Simulation summary

We ran r2SCAN on Sr$_3$Ga$_3$Al (C2/m, No. 12) and found that its mean Sr Bader volume is 22.2 Å^3, its mean Ga Bader volume is 35.6 Å^3 and its mean Al Bader volume is 22.4 Å^3.
When CoRh$_5$S$_8$ (F$\bar{4}$3m, No. 216) is calculated with r2SCAN, the mean Co Bader volume is 13.2 Å^3, the mean Rh Bader volume is 14.8 Å^3 and the mean S Bader volume is 18.8 Å^3.
When CsLiAuSb (R3m, No. 160) is calculated with r2SCAN+rVV10, the mean Cs Bader volume is 43.1 Å^3, the mean Li Bader volume is 4.0 Å^3, the mean Au Bader volume is 33.5 Å^3 and the mean Sb Bader volume is 43.9 Å^3.
When Y2CoGa (Amm2) is calculated with r2SCAN, the mean Y Bader volume is 17.9 Å^3, the mean Co Bader volume is 26.3 Å^3 and the mean Ga Bader volume is 27.1 Å^3.
We ran r2SCAN on L21 Co$_2$MnSi and found that its mean Co Bader volume is 11.2 Å^3, its mean Mn Bader volume is 9.4 Å^3 and its mean Si Bader volume is 11.6 Å^3.
We ran r2SCAN+U on Fe3Te3O9(TeO3) (P21/c) and found that its mean Fe Bader volume is 8.7 Å^3, its mean Te Bader volume is 16.7 Å^3 and its mean O Bader volume is 13.6 Å^3.
When LiAl$_2$(OH)$_6$Br (P6$_3$/mcm, No. 193) is calculated with r2SCAN+rVV10, the mean Li Bader volume is 2.9 Å^3, the mean Al Bader volume is 3.1 Å^3, the mean O Bader volume is 14.9 Å^3, the mean H Bader volume is 2.7 Å^3 and the mean Br Bader volume is 45.4 Å^3.
We ran r2SCAN on CoNi2Ir8 (C2/m) and found that its mean Co Bader volume is 9.2 Å^3, its mean Ni Bader volume is 9.8 Å^3 and its mean Ir Bader volume is 14.8 Å^3.